{"compound": "4H-zinc sulfide (ZnS)", "system": "started as P63mc", "experiment": "ZnS (phase not stated): standard entropy 58 J/(mol K) (298 K)", "method": "PBEsol", "S_298.15 [J/(mol K)]": 58.88}
{"compound": "hexagonal lithium phosphide (Li3P)", "space_group": "P6₃/mmc", "method": "PET-OMAD-S (machine-learned potential)", "S_298.15 [J/(mol K)]": 78.96}
{"compound": "hexagonal close-packed osmium (Os)", "system": "at 3 GPa", "experiment": "Os (P63/mmc) at ambient pressure: standard entropy 32.6 J/(mol K) (298.15 K)", "method": "PBEsol", "S_298.15 [J/(mol K)]": 31.38}
{"compound": "MgCaO2", "space_group": "R-3m", "method": "PBEsol", "S_298.15 [J/(mol K)]": 69.52}
{"compound": "gamma''-NbNi₃", "space_group": "I4/mmm", "method": "PBEsol", "S_298.15 [J/(mol K)]": 114.76}
{"compound": "ordered Sc₀.₇₅Al₀.₂₅N", "space_group": "I4/mmm", "method": "PET-OMAD-S (machine-learned potential)", "S_298.15 [J/(mol K)]": 31.38}
{"compound": "ordered Mg₀.₅Cd₀.₅Se", "space_group": "P3m1", "method": "PBEsol", "S_298.15 [J/(mol K)]": 76.84}
{"compound": "ordered In₀.₅Al₀.₅N", "space_group": "R3̄m", "method": "PET-OMAD-S (machine-learned potential)", "S_298.15 [J/(mol K)]": 34.90}